First-principles data

When Cs2RhOCl5 [Cmcm] is calculated with r2SCAN+rVV10, the mean combined spin moment of each Rh atom and the polarization it induces is 2 Bohr magnetons.

We ran r²SCAN on Fe4Ba2AsP3 [Amm2, #38] and found that its mean combined spin moment of each Fe atom and the polarization it induces is 2.8 Bohr magnetons.

We ran r²SCAN on LaFeCoGe2 [I-4m2] (remark: With all its spins parallel, the crystal lies 50 meV per spin above this order in r2SCAN, which is far less than in the model. So its spins don't follow the model, and none of these values can be relied on) and found that its mean combined spin moment of each Fe atom and the polarization it induces is 2.58 Bohr magnetons and its mean combined spin moment of each Co atom and the polarization it induces is 1.34 Bohr magnetons.

When MoAcBa2O6 [P21/c, #14] is calculated with r2SCAN+U, the mean combined spin moment of each Mo atom and the polarization it induces is 1 Bohr magnetons.

We ran r2SCAN+U on Ta2EuO6 [P4/mmm, #123] and found that its mean combined spin moment of each Eu atom and the polarization it induces is 6.99 Bohr magnetons.

We ran r2SCAN+U on CrMnNa2F7 [P3121, #152] and found that its mean combined spin moment of each Mn atom and the polarization it induces is 5 Bohr magnetons.

When Ni4Ag3CaO12 [Im-3, #204] is calculated with r²SCAN, the mean combined spin moment of each Ni atom and the polarization it induces is 0.75 Bohr magnetons.

When MoCrHgF6 [P-31c, #163] is calculated with r2SCAN+U, the mean combined spin moment of each Cr atom and the polarization it induces is 3 Bohr magnetons and the mean combined spin moment of each Mo atom and the polarization it induces is 3 Bohr magnetons.

We ran r²SCAN on CoBi4S7 [C2/m, #12] and found that its mean combined spin moment of each Co atom and the polarization it induces is 3 Bohr magnetons.

We ran r²SCAN on VTi3 [Fm-3m, #225] and found that its mean combined spin moment of each V atom and the polarization it induces is 3.06 Bohr magnetons.

When WNiZn2O6 [P21/c, #14] is calculated with r2SCAN+U, the mean combined spin moment of each Ni atom and the polarization it induces is 2 Bohr magnetons.

We ran r²SCAN on Cr4FeCuSe8 [F-43m, #216] and found that its mean combined spin moment of each Fe atom and the polarization it induces is 4.35 Bohr magnetons and its mean combined spin moment of each Cr atom and the polarization it induces is 2.85 Bohr magnetons.

We ran r²SCAN on AuCaF6 [P-1, #2] and found that its mean combined spin moment of each Au atom and the polarization it induces is 1 Bohr magnetons.

When Cu2YGdO2Te2 [P4mm, #99] is calculated with r²SCAN, the mean combined spin moment of each Gd atom and the polarization it induces is 7 Bohr magnetons.

When NbV2Al [P4/mmm] is calculated with r²SCAN (remark: The state that began with all its spins parallel has lost its moments, and lies 179 meV per spin above this order in r2SCAN, which is far less than parallel spins do in the model. So its spins don't follow the model, and none of these values can be relied on), the mean combined spin moment of each V atom and the polarization it induces is 1.88 Bohr magnetons.

We ran r²SCAN on CrBaSe2F [P21/m, #11] and found that its mean combined spin moment of each Cr atom and the polarization it induces is 3 Bohr magnetons.

We ran r²SCAN on CoMo2VP4 [P-3m1, #164] (remark: With all its spins parallel, the crystal lies 25 meV per spin above this order in r2SCAN, which is far less than in the model. So its spins don't follow the model, and none of these values can be relied on) and found that its mean combined spin moment of each V atom and the polarization it induces is 0.92 Bohr magnetons.

We ran r2SCAN+U on CrIn2F6 [P-1, #2] and found that its mean combined spin moment of each Cr atom and the polarization it induces is 4 Bohr magnetons.

We ran r²SCAN on ReSc6O12 [R-3, #148] and found that its mean combined spin moment of each Re atom and the polarization it induces is 1 Bohr magnetons.

When V2Tl3LiCl9 [C2/m, #12] is calculated with r2SCAN+U, the mean combined spin moment of each V atom and the polarization it induces is 2.5 Bohr magnetons.

We ran r²SCAN on VAgP2S6 [P2/c, #13] and found that its mean combined spin moment of each V atom and the polarization it induces is 1.79 Bohr magnetons.

We ran r²SCAN on Ba4ScRe2O12 [R-3m] and found that its mean combined spin moment of each Re atom and the polarization it induces is 0.49 Bohr magnetons.

We ran r²SCAN on Nd3ReO7 [Cmcm] and found that its mean combined spin moment of each Re atom and the polarization it induces is 1.74 Bohr magnetons.

We ran r²SCAN on BiZnTi6 [Pm-3, #200] (remark: The state that began with all its spins parallel has moments of quite other sizes, and lies 3.4 meV per spin above this order in r2SCAN, which is far more than in the model. So its spins don't follow the model, and none of these values can be relied on) and found that its mean combined spin moment of each Ti atom and the polarization it induces is 0.85 Bohr magnetons.